Calculated properties

At the r²SCAN+rVV10 level, RhTlCs₂Br₆ (space group Fm-3m) shows an electric field gradient V_zz at Cs of 0.00 ×10²¹ V/m², an electric field gradient V_zz at Tl of 0.00 ×10²¹ V/m², an electric field gradient V_zz at Rh of 0.00 ×10²¹ V/m², an electric field gradient V_zz at Br of 40.7 ×10²¹ V/m², a Br-site field-gradient asymmetry parameter of 0.00 and a magnitude of the Br quadrupole coupling constant of 304 MHz.

At the HSE06, corrected for spin-orbit coupling level, orthorhombic ZnSb (space group Pbca) shows a computed E_g^dir of 0.93 eV.

According to r²SCAN+rVV10, Y₃As₂ (space group Pnma) has an electronic density of states at the Fermi level N(E_F) of 0.44 per eV per atom.

At the DD-RSH-CAM level, Li on Zn's site in ilmenite-type ZnGeO3 (space group R-3) shows a (+/0) defect level above the top of the valence band of 1.51 eV, a (+/0) defect level below the bottom of the conduction band of 4.33 eV, a (0/-) defect level above the top of the valence band of 1.85 eV and a (0/-) defect level below the bottom of the conduction band of 3.98 eV.

According to r²SCAN, GaPd₂Mg (space group Cmcm) has a free-carrier plasma frequency of 7.09 eV, a square root of the mean-square Fermi velocity of 9.02 ×10⁵ m/s, a product of electrical resistivity ρ and carrier mean free path λ of 9.06 ×10⁻¹⁶ Ω m², a plasma frequency along the direction where it is lowest of 6.88 eV, a Drude plasma energy (maximum over directions) of 7.39 eV and a resistivity scaling figure of merit ρλ for the best axis of 8.30 ×10⁻¹⁶ Ω m².

At the r²SCAN+rVV10 level, BeK₂Rb₂P₂ (space group R-3m) shows a bulk elastic modulus of 19 GPa.

According to PET-OMAD-S (machine-learned potential), Sn₆Se₅Te (space group C2/m) has an E_form of -0.41 eV/atom.

According to HSE, Bi₂Pb₃Po₂S₄ (space group R-3m) has a computed monolayer energy gap of 1.07 eV.

At the r²SCAN level, CrZn₂N₃ (space group Cmc2₁) shows a normalized volume derivative of the magnetic moment, (V/M)(dM/dV) of 0.77 and an incompressibility K of 172 GPa.

At the HSE level, Mg4CuGa (space group I422) (+3% biaxial strain in the (100) plane) shows a mean density of states in a window of roughly ±0.2 eV centred on E_F of 0.291 states/eV per atom, an energy relative to the unstrained structure of 4.368 meV per atom and an average in-plane normal stress (+ tensile, − compressive) of 1.401 GPa.

At the r²SCAN level, Zn₄Pd₂Ca₃ (space group C2/m) (remark: metallic, and in good metals electrons carry most of the heat) shows a B/G of 3.23, a longitudinal speed of sound of 3.76 km/s, a shear wave velocity of 1.76 km/s, a Debye-averaged speed of sound of 1.98 km/s, a θ_D of 214 K and a κ_min of 0.53 W/m·K.

According to r²SCAN, Mn2B (space group I4/mcm) (remark: doubtful: the average over energy may be far from the value at the Fermi level itself, and can even change the other way) has a mean density of states in a window of roughly ±0.4 eV centred on E_F of 0.926 states/eV per atom.

According to r²SCAN+U, UCaTlBr₆ (space group P-31c) has a U local moment of 2.79 μ_B.

At the r²SCAN level, MgCuCsF₆ (space group Imma) shows an average electron effective mass of 5.80 m_e.

At the LDA level, MnTe (space group Cmc2₁) (uniaxially strained by +2.4% along [100]) shows a maximum local spin moment of 4.482 μ_B. As measured, unstrained MnTe (NiAs type, P63/mmc) has an ordered moment of 5 μB (for Mn).

According to r²SCAN, Zn₄La (space group I4/mmm) has a real part of the relative permittivity at 633 nm of -5.4 and a dielectric loss factor ε″ at 633 nm wavelength of 17.